DFT results

With DFT (PBE), we obtain for NbMo₃Co₈ in P4̄m2 (remark: another spin order may be lower) a total spin moment of 5.52 μB per formula unit.

Calculations on LiScSn₂ in P4/mmm with DFT (r2SCAN) yield a magnetic moment of 0.00 μB per formula unit.

With DFT (r2SCAN), we obtain for Mg2B2O5 in P-1 a net moment of 0.00 μB/formula unit.

With DFT (r2SCAN), we obtain for Co₃Ni in Pm3̄m a total magnetic moment of 6.27 μB per formula unit.

Calculations on Sr₂Mn₄Si₃Ge in Amm2 with DFT (PBEsol) (remark: another spin order may be lower) yield a magnetic moment of 7.71 μB/formula unit.

With r²SCAN+U, we obtain for Sr₂BiCoO₆ in I4/m a net moment per formula unit of 0.00 μB.

With r²SCANh, we obtain for β-pyrochlore CsOs₂O₆ a net moment per formula unit of 0.1 μB.

With DFT (PBE), we obtain for TiMoN₂ in P3m1 a magnetic moment of 0.24 μB per formula unit.